Calculated properties

Tl2PaPuS4 (P2/m) was studied in r²SCAN+rVV10, where its states at the Fermi level per eV per atom of its element (S 3p) equals 0.030.
monoclinic Ag₂RhMg₈ (C2/m) was studied in DFT (r2SCAN), where its states at the Fermi level per eV per atom of its element (Rh 4d) equals 0.40 and its states at the Fermi level per eV per atom of its element (Ag 4d) equals 0.021.
hexagonal Ag₃Pd₂Y (P6/mmm) was studied in DFT (r2SCAN), where its states at the Fermi level per eV per atom of its element (Y 4d) equals 0.66, its states at the Fermi level per eV per atom of its element (Pd 4d) equals 0.15 and its states at the Fermi level per eV per atom of its element (Ag 4d) equals 0.058.
rhombohedral In₂Pt₇Ba₃ (R3̄m) was studied in DFT (r2SCAN), where its states at the Fermi level per eV per atom of its element (Ba 5d) equals 0.35, its states at the Fermi level per eV per atom of its element (Pt 5d) equals 0.32, its states at the Fermi level per eV per atom of its element (In 5s) equals 0.080 and its states at the Fermi level per eV per atom of its element (In 5p) equals 0.47.
Within DFT (r2SCAN), Sc3Ru4In (R-3m) is found to have a states at the Fermi level per eV per atom of its element (Sc 3d) of 0.28, a states at the Fermi level per eV per atom of its element (Ru 4d) of 0.98, a states at the Fermi level per eV per atom of its element (In 5s) of 0.14 and a states at the Fermi level per eV per atom of its element (In 5p) of 0.28.
BaRhAgSb2 (P4/nmm) was studied in r²SCAN+rVV10, where its states at the Fermi level per eV per atom of its element (Ba 5d) equals 0.24, its states at the Fermi level per eV per atom of its element (Rh 4d) equals 0.54, its states at the Fermi level per eV per atom of its element (Ag 4d) equals 0.062, its states at the Fermi level per eV per atom of its element (Sb 5s) equals 0.047 and its states at the Fermi level per eV per atom of its element (Sb 5p) equals 0.42.
orthorhombic RuUH₅ (Immm) was studied in DFT (r2SCAN), where its states at the Fermi level per eV per atom of its element (U 6d) equals 0.077, its states at the Fermi level per eV per atom of its element (U 5f) equals 1.90, its states at the Fermi level per eV per atom of its element (Ru 4d) equals 0.34 and its states at the Fermi level per eV per atom of its element (H 1s) equals 0.011.
monoclinic In₂Cd₂HgBr₆ (P2/m) was studied in r²SCAN+rVV10, where its states at the Fermi level per eV per atom of its element (Hg 5d) equals 0.001, its states at the Fermi level per eV per atom of its element (Cd 4d) equals 0.00, its states at the Fermi level per eV per atom of its element (In 5s) equals 0.040, its states at the Fermi level per eV per atom of its element (In 5p) equals 0.088 and its states at the Fermi level per eV per atom of its element (Br 4p) equals 0.007.
Within DFT (r2SCAN), tetragonal MoNb₈ (I4/mmm) is found to have a states at the Fermi level per eV per atom of its element (Nb 4d) of 1.11 and a states at the Fermi level per eV per atom of its element (Mo 4d) of 0.81.
monoclinic ScY₅P₆ (C2/m) was studied in DFT (r2SCAN), where its states at the Fermi level per eV per atom of its element (Y 4d) equals 0.079, its states at the Fermi level per eV per atom of its element (Sc 3d) equals 0.078 and its states at the Fermi level per eV per atom of its element (P 3p) equals 0.073.
SrAgAlSn2 (I-4m2) was studied in DFT (r2SCAN), where its states at the Fermi level per eV per atom of its element (Sr 4d) equals 0.22, its states at the Fermi level per eV per atom of its element (Ag 4d) equals 0.055, its states at the Fermi level per eV per atom of its element (Al 3p) equals 0.17, its states at the Fermi level per eV per atom of its element (Sn 5s) equals 0.082 and its states at the Fermi level per eV per atom of its element (Sn 5p) equals 0.25.
Within DFT (r2SCAN), Sc4BiSbN (Cmcm) is found to have a states at the Fermi level per eV per atom of its element (Sc 3d) of 1.04, a states at the Fermi level per eV per atom of its element (Bi 6s) of 0.008, a states at the Fermi level per eV per atom of its element (Bi 6p) of 0.10, a states at the Fermi level per eV per atom of its element (Sb 5s) of 0.007, a states at the Fermi level per eV per atom of its element (Sb 5p) of 0.10 and a states at the Fermi level per eV per atom of its element (N 2p) of 0.064.
Ti2VIr (P42/mmc) was studied in DFT (r2SCAN), where its states at the Fermi level per eV per atom of its element (Ti 3d) equals 0.78, its states at the Fermi level per eV per atom of its element (V 3d) equals 0.84 and its states at the Fermi level per eV per atom of its element (Ir 5d) equals 0.27.
orthorhombic Cu₂Ni₄Sr₃P₆ (Immm) was studied in DFT (r2SCAN), where its states at the Fermi level per eV per atom of its element (Sr 4d) equals 0.26, its states at the Fermi level per eV per atom of its element (Ni 3d) equals 0.71, its states at the Fermi level per eV per atom of its element (Cu 3d) equals 0.16 and its states at the Fermi level per eV per atom of its element (P 3p) equals 0.46.
Within DFT (r2SCAN), monoclinic AgCu₃La₃ (C2/m) is found to have a states at the Fermi level per eV per atom of its element (La 5d) of 1.21, a states at the Fermi level per eV per atom of its element (La 4f) of 0.11, a states at the Fermi level per eV per atom of its element (Cu 3d) of 0.073 and a states at the Fermi level per eV per atom of its element (Ag 4d) of 0.042.
Within DFT (r2SCAN), Rh3Bi2As (Cmc21) is found to have a states at the Fermi level per eV per atom of its element (Rh 4d) of 0.61, a states at the Fermi level per eV per atom of its element (Bi 6s) of 0.062, a states at the Fermi level per eV per atom of its element (Bi 6p) of 0.35, a states at the Fermi level per eV per atom of its element (As 4s) of 0.045 and a states at the Fermi level per eV per atom of its element (As 4p) of 0.24.
Within DFT (r2SCAN), tetragonal SnPd₁₂Y₃ (P4/mmm) is found to have a states at the Fermi level per eV per atom of its element (Y 4d) of 0.32, a states at the Fermi level per eV per atom of its element (Pd 4d) of 0.15, a states at the Fermi level per eV per atom of its element (Sn 5s) of 0.053 and a states at the Fermi level per eV per atom of its element (Sn 5p) of 0.22.
Within DFT (r2SCAN), tetragonal SnIn₃Pd₄Sr₂ (P4̄m2) is found to have a states at the Fermi level per eV per atom of its element (Sr 4d) of 0.41, a states at the Fermi level per eV per atom of its element (Pd 4d) of 0.20, a states at the Fermi level per eV per atom of its element (In 5s) of 0.082, a states at the Fermi level per eV per atom of its element (In 5p) of 0.52, a states at the Fermi level per eV per atom of its element (Sn 5s) of 0.039 and a states at the Fermi level per eV per atom of its element (Sn 5p) of 0.58.
Within DFT (r2SCAN), tetragonal In₃Pd₄Sr₂Ge (P4̄m2) is found to have a states at the Fermi level per eV per atom of its element (Sr 4d) of 0.43, a states at the Fermi level per eV per atom of its element (Pd 4d) of 0.22, a states at the Fermi level per eV per atom of its element (In 5s) of 0.090, a states at the Fermi level per eV per atom of its element (In 5p) of 0.54, a states at the Fermi level per eV per atom of its element (Ge 4s) of 0.047 and a states at the Fermi level per eV per atom of its element (Ge 4p) of 0.64.
Within DFT (r2SCAN), monoclinic Pt₃Ir₃V₂ (Pm) is found to have a states at the Fermi level per eV per atom of its element (V 3d) of 0.89, a states at the Fermi level per eV per atom of its element (Ir 5d) of 0.65 and a states at the Fermi level per eV per atom of its element (Pt 5d) of 0.51.
Within DFT (r2SCAN), orthorhombic Al₆Pd (Cmcm) is found to have a states at the Fermi level per eV per atom of its element (Pd 4d) of 0.21 and a states at the Fermi level per eV per atom of its element (Al 3p) of 0.24.
monoclinic MnGeO (Cm) was studied in DFT (r2SCAN), where its states at the Fermi level per eV per atom of its element (Mn 3d) equals 0.22, its states at the Fermi level per eV per atom of its element (Ge 4s) equals 0.064, its states at the Fermi level per eV per atom of its element (Ge 4p) equals 0.35 and its states at the Fermi level per eV per atom of its element (O 2p) equals 0.082.
W3Mo13 (Amm2) was studied in DFT (r2SCAN), where its states at the Fermi level per eV per atom of its element (W 5d) equals 0.38 and its states at the Fermi level per eV per atom of its element (Mo 4d) equals 0.45.
tetragonal Au₅PtLi₂ (I4/mmm) was studied in DFT (r2SCAN), where its states at the Fermi level per eV per atom of its element (Pt 5d) equals 0.27 and its states at the Fermi level per eV per atom of its element (Au 5d) equals 0.054.